Computed values

formula  symmetry  theory  remark  result
Fr3OsO4  I4/mmm  r²SCAN shifted to the HSE06 gap  -  calculated absorption onset relative to the band gap 0.14 eV; absorption threshold for vertical transitions at α = 10 μm⁻¹ 4.26 eV; linear absorption coefficient (direct transitions, 589 nm) 0.10 per μm; ideal solar cell efficiency η (thickness L = 0.5 μm, direct absorption) 11.8 %
Mg2PbBi2  P-3m1  r²SCAN+rVV10 shifted to the HSE06 gap  -  calculated absorption onset relative to the band gap 0.26 eV; absorption threshold for vertical transitions at α = 10 μm⁻¹ 1.17 eV; linear absorption coefficient (direct transitions, 589 nm) 130 per μm; ideal solar cell efficiency η (thickness L = 0.5 μm, direct absorption) 18.6 %
Ca2InMoO6  C2/m  r²SCAN+U shifted to the HSE06 gap  -  calculated absorption onset relative to the band gap 1.67 eV; absorption threshold for vertical transitions at α = 10 μm⁻¹ 3.79 eV; linear absorption coefficient (direct transitions, 589 nm) 0.59 per μm; ideal solar cell efficiency η (thickness L = 0.5 μm, direct absorption) 6.5 %
CsTcH2F8  P-1  r²SCAN shifted to the HSE06 gap  -  calculated absorption onset relative to the band gap 0.03 eV; absorption threshold for vertical transitions at α = 10 μm⁻¹ 5.68 eV; linear absorption coefficient (direct transitions, 589 nm) 0.00 per μm; ideal solar cell efficiency η (thickness L = 0.5 μm, direct absorption) 3.4 %
K3NpF6  P21/c  r²SCAN shifted to the HSE06 gap  -  calculated absorption onset relative to the band gap 1.98 eV; absorption threshold for vertical transitions at α = 10 μm⁻¹ 4.85 eV; linear absorption coefficient (direct transitions, 589 nm) 0.00 per μm; ideal solar cell efficiency η (thickness L = 0.5 μm, direct absorption) 1.1 %
CsNaPo  P4/nmm  r²SCAN+rVV10 shifted to the HSE06 gap  -  calculated absorption onset relative to the band gap 0.13 eV; absorption threshold for vertical transitions at α = 10 μm⁻¹ 3.10 eV; linear absorption coefficient (direct transitions, 589 nm) 0.00 per μm; ideal solar cell efficiency η (thickness L = 0.5 μm, direct absorption) 16.1 %
K3TlFe2Cl9  Cm  r²SCAN+U+rVV10 shifted to the HSE06 gap  -  calculated absorption onset relative to the band gap 0.39 eV; absorption threshold for vertical transitions at α = 10 μm⁻¹ 2.13 eV; linear absorption coefficient (direct transitions, 589 nm) 8.2 per μm; ideal solar cell efficiency η (thickness L = 0.5 μm, direct absorption) 17.8 %
CsP7  Pbcm  r²SCAN+rVV10 shifted to the HSE06 gap  -  calculated absorption onset relative to the band gap 0.80 eV; absorption threshold for vertical transitions at α = 10 μm⁻¹ 3.27 eV; linear absorption coefficient (direct transitions, 589 nm) 0.011 per μm; ideal solar cell efficiency η (thickness L = 0.5 μm, direct absorption) 8.2 %
TlNi(BO3)2  R-3  r²SCAN+U shifted to the HSE06 gap  -  calculated absorption onset relative to the band gap 0.10 eV; absorption threshold for vertical transitions at α = 10 μm⁻¹ 2.01 eV; linear absorption coefficient (direct transitions, 589 nm) 13 per μm; ideal solar cell efficiency η (thickness L = 0.5 μm, direct absorption) 24.9 %
Cs2ReI2Br4  I4/mmm  r²SCAN+rVV10 shifted to the HSE06 gap  -  calculated absorption onset relative to the band gap 0.13 eV; absorption threshold for vertical transitions at α = 10 μm⁻¹ 2.83 eV; linear absorption coefficient (direct transitions, 589 nm) 0.00 per μm; ideal solar cell efficiency η (thickness L = 0.5 μm, direct absorption) 6.8 %
Mg2ScCl6  P-1  r²SCAN+rVV10 shifted to the HSE06 gap  -  calculated absorption onset relative to the band gap 0.16 eV; absorption threshold for vertical transitions at α = 10 μm⁻¹ 1.79 eV; ideal solar cell efficiency η (thickness L = 0.5 μm, direct absorption) 18.0 %
Tl4Tb3TmS8  R-3m  r²SCAN+rVV10 shifted to the HSE06 gap  4f levels left out  calculated absorption onset relative to the band gap 1.22 eV; absorption threshold for vertical transitions at α = 10 μm⁻¹ 3.72 eV; linear absorption coefficient (direct transitions, 589 nm) 0.00 per μm; ideal solar cell efficiency η (thickness L = 0.5 μm, direct absorption) 1.7 %
Na2FeCl2F4  C2/m  r²SCAN+U shifted to the HSE06 gap  -  calculated absorption onset relative to the band gap 0.01 eV; absorption threshold for vertical transitions at α = 10 μm⁻¹ 3.88 eV; linear absorption coefficient (direct transitions, 589 nm) 0.00 per μm; ideal solar cell efficiency η (thickness L = 0.5 μm, direct absorption) 7.9 %
LaPtCrO6  P-31c  r²SCAN shifted to the HSE06 gap  -  calculated absorption onset relative to the band gap 0.05 eV; absorption threshold for vertical transitions at α = 10 μm⁻¹ 1.13 eV; linear absorption coefficient (direct transitions, 589 nm) 11 per μm; ideal solar cell efficiency η (thickness L = 0.5 μm, direct absorption) 29.5 %
Ge4Te9  Pca21  r²SCAN+rVV10 shifted to the HSE06 gap  -  calculated absorption onset relative to the band gap 0.23 eV; absorption threshold for vertical transitions at α = 10 μm⁻¹ 1.81 eV; linear absorption coefficient (direct transitions, 589 nm) 20 per μm; ideal solar cell efficiency η (thickness L = 0.5 μm, direct absorption) 27.0 %
LiLaTh2N4  Cmcm  r²SCAN shifted to the HSE06 gap  -  calculated absorption onset relative to the band gap 0.63 eV; absorption threshold for vertical transitions at α = 10 μm⁻¹ 3.31 eV; linear absorption coefficient (direct transitions, 589 nm) 0.049 per μm; ideal solar cell efficiency η (thickness L = 0.5 μm, direct absorption) 12.1 %
CaBiInBr6  P-31c  r²SCAN shifted to the HSE06 gap with spin–orbit coupling  -  calculated absorption onset relative to the band gap 0.03 eV; absorption threshold for vertical transitions at α = 10 μm⁻¹ 2.37 eV; linear absorption coefficient (direct transitions, 589 nm) 1.8 per μm; ideal solar cell efficiency η (thickness L = 0.5 μm, direct absorption) 20.1 %
EuYAuTe3  Cmcm  r²SCAN+rVV10 shifted to the HSE06 gap  -  calculated absorption onset relative to the band gap 0.29 eV; absorption threshold for vertical transitions at α = 10 μm⁻¹ 2.52 eV; linear absorption coefficient (direct transitions, 589 nm) 8.4 per μm; ideal solar cell efficiency η (thickness L = 0.5 μm, direct absorption) 24.3 %
PaPuO6  I4/m  r²SCAN shifted to the HSE06 gap  -  calculated absorption onset relative to the band gap 0.55 eV; absorption threshold for vertical transitions at α = 10 μm⁻¹ 3.46 eV; linear absorption coefficient (direct transitions, 589 nm) 0.00 per μm; ideal solar cell efficiency η (thickness L = 0.5 μm, direct absorption) 3.2 %
Na4Y3CrS8  R-3m  r²SCAN shifted to the HSE06 gap  -  calculated absorption onset relative to the band gap 0.36 eV; absorption threshold for vertical transitions at α = 10 μm⁻¹ 3.08 eV; linear absorption coefficient (direct transitions, 589 nm) 0.00 per μm; ideal solar cell efficiency η (thickness L = 0.5 μm, direct absorption) 9.5 %
RbTbCdTe3  Cmcm  r²SCAN+rVV10 shifted to the HSE06 gap  4f levels left out  calculated absorption onset relative to the band gap 0.19 eV; absorption threshold for vertical transitions at α = 10 μm⁻¹ 2.87 eV; linear absorption coefficient (direct transitions, 589 nm) 0.00 per μm; ideal solar cell efficiency η (thickness L = 0.5 μm, direct absorption) 14.0 %
Fe2SnBr6Cl2  P-3  r²SCAN+U+rVV10 shifted to the HSE06 gap  -  calculated absorption onset relative to the band gap 0.14 eV; absorption threshold for vertical transitions at α = 10 μm⁻¹ 2.26 eV; linear absorption coefficient (direct transitions, 589 nm) 0.00 per μm; ideal solar cell efficiency η (thickness L = 0.5 μm, direct absorption) 13.2 %
Sr2Te2S5  P-1  r²SCAN+rVV10 shifted to the HSE06 gap  -  calculated absorption onset relative to the band gap 0.30 eV; absorption threshold for vertical transitions at α = 10 μm⁻¹ 1.61 eV; ideal solar cell efficiency η (thickness L = 0.5 μm, direct absorption) 24.0 %
GdBi2O4F  P4/mmm  r²SCAN shifted to the HSE06 gap  -  calculated absorption onset relative to the band gap 0.60 eV; absorption threshold for vertical transitions at α = 10 μm⁻¹ 4.39 eV; linear absorption coefficient (direct transitions, 589 nm) 0.00 per μm; ideal solar cell efficiency η (thickness L = 0.5 μm, direct absorption) 4.8 %